DFT results

According to r2SCAN meta-GGA, AgZn2GaSe4 (silver zinc gallium selenide) in I-42m, #121 has a mass density of 5.45 g/cc, a decomposition energy (negative if stable) of 9 meV atom⁻¹ and a cohesive energy of the solid of 3.03 eV/atom.
At the r2SCAN+rVV10 level, amorphous 73.9In2O3·26.1SiO2 (remark: a learned potential made the glass) shows a ρ of 6.21 g/cc.
At the r2SCAN meta-GGA level, Hf6IrGa2 in Cmcm shows a mass density of 13.00 g/cc, a decomposition energy (negative if stable) of 136 meV atom⁻¹, a cohesive energy of the solid of 6.11 eV/atom and a density of states at the Fermi energy of 0.74 per eV per atom.
According to r2SCAN+rVV10, Ge2HfCl7F in Cm, #8 has a mass density of 3.526 g/cc, an average nearest-neighbor distance ⟨d_NN⟩ of 2.309 Å, a lattice constant a of 11.18 Å, a unit cell dimension b of 8.751 Å, a lattice parameter c of 5.997 Å and a conventional unit-cell parameter β of 108.5 °.
According to r2SCAN+rVV10, amorphous 65.4HfO2·15.4La2O3·12.8Nb2O5·6.4ZrO2 (remark: a learned potential made the glass) has a ρ of 7.138 g/cc, a Young's modulus of elasticity of 91.888 GPa, a mean cation coordination number of 6.310, a mean nearest-neighbour bond distance of 2.187 Å and a formation energy per atom of -3.547 eV/atom.
At the r2SCAN+U level, Li2CoMn3O8 (lithium cobalt manganese oxide) in R-3m, #166 shows a mass density of 4.36 g/cc.
According to r2SCAN meta-GGA, Ba in Im-3m has a mass density of 3.50 g/cc, a decomposition energy (negative if stable) of 0 meV atom⁻¹ and a cohesive energy of the solid of 2.03 eV/atom. In the lab, it shows a density of 3.6 g/cm³ (bcc, 293 K) and a cohesive energy of 42.5 kcal/mol.
According to r2SCAN meta-GGA, LaHf2NbN4 (lanthanum hafnium niobium nitride) in R-3m, #166 has a mass density of 10.56 g/cc, a decomposition energy (negative if stable) of 67 meV atom⁻¹, a cohesive energy of the solid of 6.93 eV/atom and a density of states at the Fermi energy of 0.33 per eV per atom.
At the r2SCAN meta-GGA level, magnesium indium selenide (MgIn2Se4) in P-42m, #111 shows a mass density of 4.714 g/cc, an average nearest-neighbor distance ⟨d_NN⟩ of 2.589 Å, a lattice constant a of 5.817 Å, a lattice parameter c of 5.932 Å and an average nearest-neighbor distance at the 4-coordinate In site of 2.608 Å.
At the r2SCAN+rVV10 level, amorphous 41.8Al2O3·41.1TiO2·17HfO2 (remark: a learned potential made the glass) shows a ρ of 4.36 g/cc.
At the r2SCAN meta-GGA level, InBPAs in Pmn21, #31 shows a mass density of 5.072 g/cc, an average nearest-neighbor distance ⟨d_NN⟩ of 2.131 Å, a lattice constant a of 3.719 Å, a unit cell dimension b of 7.625 Å, a lattice parameter c of 5.346 Å and an average nearest-neighbor distance at the 4-coordinate B site of 2.122 Å.
At the r2SCAN+rVV10 level, ZrSi2S6 in P21/c shows a mass density of 2.71 g/cc, a decomposition energy (negative if stable) of 13 meV atom⁻¹ and a cohesive energy of the solid of 4.87 eV/atom.
According to r2SCAN meta-GGA, Ga3O2N in Pmma, #51 has a mass density of 5.43 g/cc and a cohesive energy of the solid of 4.49 eV/atom.
At the r2SCAN meta-GGA level, intermetallic CsKBi3 in Fmmm, #69 shows a mass density of 5.747 g/cc, an average nearest-neighbor distance ⟨d_NN⟩ of 3.330 Å, a lattice constant a of 9.116 Å, a unit cell dimension b of 11.35 Å, a lattice parameter c of 17.85 Å and an average nearest-neighbor distance at the 2-coordinate Bi site of 2.974 Å.
At the r2SCAN meta-GGA level, intermetallic Ca3Pt4Zn in I4/mmm, #139 shows a mass density of 10.74 g/cc, an average nearest-neighbor distance ⟨d_NN⟩ of 2.867 Å, a lattice constant a of 4.498 Å, a lattice parameter c of 14.76 Å and an average nearest-neighbor distance at the 12-coordinate Ca site of 3.020 Å.
At the r2SCAN meta-GGA level, Zn3PtO5 (zinc platinum oxide) in Pmma, #51 shows a mass density of 7.68 g/cc, a decomposition energy (negative if stable) of 11 meV atom⁻¹ and a cohesive energy of the solid of 4.01 eV/atom.
At the r2SCAN meta-GGA level, TiWN3 (titanium tungsten nitride) in Cmcm, #63 shows a mass density of 8.21 g/cc, a cohesive energy of the solid of 6.32 eV/atom and a density of states at the Fermi energy of 0.09 per eV per atom.
At the r2SCAN meta-GGA level, Co62Ni5B33 metallic glass (remark: a learned potential made the glass) shows a ρ of 7.98 g/cc.
At the r2SCAN meta-GGA level, AgCdSb (silver cadmium antimonide) in F-43m, #216 shows a mass density of 7.83 g/cc, a decomposition energy (negative if stable) of 65 meV atom⁻¹ and a density of states at the Fermi energy of 0.29 per eV per atom.
At the r2SCAN+rVV10 level, molybdenum disulfide (MoS2) in P-6m2, #187 (remark: elastically unstable) shows a mass density of 4.48 g/cc. Measurements on MoS2 (molybdenite, P63/mmc) find a density of 4.9 g/cm³.
At the r2SCAN+rVV10 level, a-Ge22Te46Se32 (remark: a learned potential made the glass) shows a ρ of 4.96 g/cc.
According to r2SCAN+U+rVV10, Ni3Ge2O5(OH)4 in P31m, #157 has a mass density of 4.25 g/cc and a decomposition energy (negative if stable) of 11 meV atom⁻¹.
At the r2SCAN+U level, SrMn3O4 (strontium manganese oxide) in Pmmm, #47 shows a mass density of 5.24 g/cc and a decomposition energy (negative if stable) of 41 meV atom⁻¹.
According to r2SCAN meta-GGA, intermetallic NiPt in C2/m, #12 has a mass density of 16 g/cc.
According to r2SCAN meta-GGA, MgNi3B (magnesium nickel boride) in Pm-3m, #221 has a mass density of 6.26 g/cc.
According to r2SCAN+U, Ba2CaCrO6 (barium calcium chromium oxide) in P21/m, #11 has a mass density of 4.55 g/cc and a decomposition energy (negative if stable) of 75 meV atom⁻¹.
At the r2SCAN meta-GGA level, ErHfZnSi2 in C2/m shows a mass density of 8.65 g/cc, a decomposition energy (negative if stable) of 53 meV atom⁻¹ and a density of states at the Fermi energy of 0.40 per eV per atom.
At the r2SCAN+rVV10 level, amorphous Ta81Hf13Ge6 oxide (remark: a learned potential made the glass) shows a ρ of 7.566 g/cc, a Young's modulus of elasticity of 97.574 GPa, a mean cation coordination number of 5.719, a mean nearest-neighbour bond distance of 1.976 Å and a formation energy per atom of -3.028 eV/atom.
At the r2SCAN+rVV10 level, a-Al0.7Si0.3O1.262N0.259 (remark: a learned potential made the glass) shows a ρ of 2.972 g/cc, a Young's modulus of elasticity of 145.296 GPa, a mean cation coordination number of 4.350, a mean nearest-neighbour bond distance of 1.781 Å and a formation energy per atom of -2.752 eV/atom.
According to r2SCAN meta-GGA, Rb2Ba2OTe2 in I4/mmm, #139 has a mass density of 4.46 g/cc, a decomposition energy (negative if stable) of 36 meV atom⁻¹ and a cohesive energy of the solid of 3.75 eV/atom.
At the r2SCAN meta-GGA level, intermetallic Zr2W3Re in R-3m, #166 shows a mass density of 13.98 g/cc, a decomposition energy (negative if stable) of -20 meV atom⁻¹, a cohesive energy of the solid of 7.37 eV/atom and a density of states at the Fermi energy of 0.40 per eV per atom.
At the HSE06 hybrid DFT level, chalcopyrite zinc germanium arsenide shows a mass density of 5.261 g/cc, an average nearest-neighbor distance ⟨d_NN⟩ of 2.446 Å, a lattice constant a of 5.695 Å, a lattice parameter c of 11.21 Å and an average nearest-neighbor distance around Ge (CN = 4) of 2.439 Å. Experimentally, it has a density of 5.32 g/cm³ (chalcopyrite) and a = 5.672, c = 11.153 Å (chalcopyrite, 298 K).